Calculated properties

[r2SCAN with HSE06 band edges] La2GaN3 (space group C2/c), interstitial H, in the growth that favours it most (remark: further charges may be stable): charge-state +1 formation energy (E_F at the VB maximum) = -0.72 eV, charge-state -1 formation energy (E_F at the VB maximum) = 2.87 eV
[r2SCAN with HSE06 band edges] 8H-ZnS (space group P63mc), N on S's site, site 2b at 1/3 2/3 0.22, in the growth that favours it most: charge-state -1 formation energy (E_F at the VB maximum) = 3.18 eV
[r2SCAN+rVV10 with HSE06 band edges] ordered AgGa0.5Al0.5Se2 (space group #82), V_{Se}, at the chemical potential limit most favorable to the defect: charge-state +2 formation energy (E_F at the VB maximum) = 1.17 eV, charge-state 0 formation energy (E_F at the VB maximum) = 1.97 eV, charge-state -1 formation energy (E_F at the VB maximum) = 3.44 eV, charge-state -2 formation energy (E_F at the VB maximum) = 5.38 eV
[r2SCAN with HSE06 band edges] ordered CuIn0.5Al0.5S2 (space group #121), V_{Al}, at the chemical potential limit most favorable to the defect: charge-state -3 formation energy (E_F at the VB maximum) = 5.08 eV
[r2SCAN with HSE06 band edges] wurtzite aluminum nitride (space group #186), As_{i}, at the chemical potential limit most favorable to the defect: charge-state +3 formation energy (E_F at the VB maximum) = 2.98 eV, charge-state +2 formation energy (E_F at the VB maximum) = 4.97 eV, charge-state 0 formation energy (E_F at the VB maximum) = 9.48 eV, charge-state -2 formation energy (E_F at the VB maximum) = 18.92 eV
[r2SCAN+rVV10 with HSE06 band edges] Ga2TeS2 (space group Cc), Co on Ga's site, site 4a at 0 0.07 0, in the growth that favours it most: charge-state -4 formation energy (E_F at the VB maximum) = 10.18 eV
[r2SCAN with HSE06 band edges] Ca4GeN4 (space group #14), Sb_{Ge}, at the chemical potential limit most favorable to the defect (remark: further charges may be stable): charge-state -1 formation energy (E_F at the VB maximum) = 6.44 eV
[r2SCAN+rVV10 with HSE06 band edges] PtOF2 (space group Pca21), Pt vacancy, in equilibrium with the phases into which the crystal would decompose (remark: further charges may be stable): charge-state -1 formation energy (E_F at the VB maximum) = 6.34 eV, charge-state -2 formation energy (E_F at the VB maximum) = 8.35 eV, charge-state -3 formation energy (E_F at the VB maximum) = 10.94 eV, charge-state -4 formation energy (E_F at the VB maximum) = 13.68 eV